Calculated properties

Task: estimate the r²SCAN shifted to the HSE06 gap result for B2 Ga2 O7 Sr1 [R32].
Answer: E_onset (direct absorption, α = 1/μm) 5.81 eV, calculated absorption onset energy minus bandgap 0.10 eV, E_onset (direct absorption, α = 10/μm) 7.33 eV, absorption coefficient at 589 nm from direct transitions 0.00 per μm and theoretical maximum power conversion efficiency of a 0.5 μm thick solar cell from direct absorption 0.0 %

Task: estimate the DFT (r2SCAN) result for K1 La1 Na1 Nb1 O5 [P4/nmm].
Answer: shear modulus G 38 GPa and elastic modulus 98 GPa

Q: What does r²SCAN+rVV10 with HSE06 band edges give for C2/c PrNbO4(110) on Fm-3m Li3Sb(100) (remark: 4f levels left out)?
A: The valence-band offset (PrNbO4 minus Li3Sb) is -4.35 eV and the conduction-band offset (PrNbO4 minus Li3Sb) is -0.145 eV.

Task: estimate the hybrid DFT (HSE06) result for Ag3RhF6 [P21/c].
Answer: calculated minimum direct energy gap 3.02 eV and calculated Eg (with SOC) 2.98 eV

Q: What does r²SCAN+SOC give for hole transport in F6 O4 Pb1 Zr3 [Fm-3m]?
A: The 600 K Seebeck coefficient when doped to 1e+18 carriers per cubic centimeter is 563 μV K⁻¹, the 600 K Seebeck coefficient when doped to 1e+19 carriers per cubic centimeter is 366 μV K⁻¹, the 600 K Seebeck coefficient when doped to 1e+20 carriers per cubic centimeter is 177 μV K⁻¹ and the 600 K Seebeck coefficient when doped to 1e+21 carriers per cubic centimeter is 54 μV K⁻¹.

Q: What does DFT (r2SCAN) give for F7 Fr2 Hg2 Rb1 [I4/mmm]?
A: The E_hull is 7 meV atom⁻¹, the crystal density is 6.99 g cm⁻³ and the formation energy with SOC is -2.274 eV per atom.

Task: estimate the r²SCAN with HSE06 band edges result for ScCo on InGaP2(001) (remark: this method failed its lab check).
Answer: n-type Schottky barrier height 0.54 eV and p-type Schottky barrier height 1.20 eV

Task: estimate the HSE06+SOC result for the Si1−xGex (x = 0.6875)/Ge interface on a (001) Si0.5Ge0.5 substrate.
Answer: conduction-band offset (Ge minus Si0.3125Ge0.6875) 0.116 eV, valence-band offset (Si0.3125Ge0.6875 minus Ge) -0.327 eV, calculated Eg(Si0.3125Ge0.6875) 0.892 eV and calculated Eg(Ge) 0.681 eV

Q: What does DFT (r2SCAN) give for As2 Cs3 K3 [R-3m]?
A: The lattice parameter a is 7.181 Å, the c-axis lattice parameter is 27.80 Å, the crystal density is 2.672 g cm⁻³ and the average nearest-neighbor distance ⟨dNN⟩ is 3.458 Å.

Q: What does r²SCAN+D4 give for a sheet of SrI2 [R-3m] (2 layers)?
A: The energy of cleavage is 0.1 J/m2.

Task: estimate the Boltzmann equation in r²SCAN result for Cu2 S3 Si1 Te1 Zn1 [Pmn2_1].
Answer: r2SCAN coherence fraction κC/(κP + κC) at 300 K 1.86 %, κph anisotropy ratio (max/min, 300 K, r2SCAN-BTE) 1.35, worst-direction phonon thermal conductivity kph at 300 K (Boltzmann transport, r2SCAN) 5.12 W m⁻¹ K⁻¹, mean phonon Γ/ω (r2SCAN, 300 K) 2.9 % and average κL at 300 K (BTE, r2SCAN) 5.82 W m⁻¹ K⁻¹

Q: What does DFT (r2SCAN) give for Au1 Rh1 Y2 [Amm2]?
A: The ε2 at 0.5 eV excluding the intraband (Drude) term is 46, the ε2 at 0.75 eV excluding the intraband (Drude) term is 51, the ε2 at 1 eV excluding the intraband (Drude) term is 33, the ε2 at 1.25 eV excluding the intraband (Drude) term is 25, the ε2 at 1.5 eV excluding the intraband (Drude) term is 19 and the ε2 at 2 eV excluding the intraband (Drude) term is 16.

Task: estimate the hybrid DFT (HSE06) result for GeSb2Se2Te2 [R-3m] (+2% biaxial strain in the (10-10) plane, other dimensions held).
Answer: DOS within ~0.2 eV of EF 0.025 states/eV per atom, elastic strain energy 6.603 meV atom⁻¹ and average in-plane stress (σxx + σyy)/2 (tensile > 0) 1.948 GPa

Q: What does BEEF-vdW give for B4 Ba2 Co1 Ir2 Rh1 [C222]?
A: The DOS within ~0.4 eV of EF is 0.330 states/eV per atom and the alloy formation enthalpy from the I-4m2 parent compounds BaIrRhB2 and BaIrCoB2 is 3.852 meV atom⁻¹.

Task: estimate the DFT (r2SCAN) result for Nd1 O4 Os1 [Pna2_1].
Answer: electron effective mass along b 0.74 mₑ, me* along a 10 mₑ and electron effective mass along c 11 mₑ

Q: What does r²SCAN+rVV10 with HSE06 band edges give for I41/amd Sn(110) on C2/m Zn2V2O7(111) (remark: this method failed a lab check: a barrier's change between two metals on one substrate)?
A: The n-type Schottky barrier height is 0.37 eV and the p-type Schottky barrier height is 3.08 eV.

Task: estimate the DSH+SOC result for antifluorite rubidium monoxide [Fm-3m] (at p = 1 GPa).
Answer: calculated band gap 4.5 eV

Q: What does DFT (r2SCAN) give for Mg10N [R-3m]?
A: The electron-phonon resistivity at 300 K along the direction of highest conductivity is 7.40 μΩ-cm, the electrical resistivity anisotropy ratio (max/min) is 3.16, the phonon contribution to the resistivity at 77 K (Ziman formula, r2SCAN meta-GGA) is 1.18 μΩ-cm, the phonon-limited (1/ρ)(dρ/dT) at T = 300 K from r2SCAN is 0.382 % per K, the Drude relaxation time at 300 K (r2SCAN) is 20.5 fs and the plasma energy ħω_p (r2SCAN) is 4.99 eV.

Task: estimate the hybrid DFT (HSE06) result for AgGa3Te5 [R3].
Answer: calculated minimum direct energy gap 1.59 eV

Task: estimate the BEEF-vdW result for M'-LuTaO4 [P2/c] (+2% biaxial strain in the (100) plane) (remark: doubtful).
Answer: hole effective mass mh* harmonically averaged over directions 1.844 mₑ

Q: What does DFT (r2SCAN) give for Au1 Cu1 Ti1 [I4mm]?
A: The ε2 at 0.5 eV excluding the intraband (Drude) term is 15, the ε2 at 0.75 eV excluding the intraband (Drude) term is 26, the ε2 at 1 eV excluding the intraband (Drude) term is 38, the ε2 at 1.25 eV excluding the intraband (Drude) term is 27, the ε2 at 1.5 eV excluding the intraband (Drude) term is 29 and the ε2 at 2 eV excluding the intraband (Drude) term is 19.

Task: estimate the r²SCAN+SOC result for Fe6Ni5Zn [Cmmm].
Answer: spin-only magnetisation 1.73 T

Q: What does hybrid DFT (HSE06) give for Hf1 Li2 P2 [P-3m1]?
A: The calculated band gap is 0.1 eV.

Task: estimate the DFT (r2SCAN) result for Sr2Pd2Ag [C2/c].
Answer: electric field gradient Vzz at Sr 5.09 ×10²¹ V/m², EFG asymmetry (Sr) 0.44, absolute value of the nuclear quadrupole coupling constant of strontium 37.5 MHz, highest Sr NQR frequency 6.16 MHz, electric field gradient Vzz at Pd 11.8 ×10²¹ V/m² and EFG asymmetry (Pd) 0.78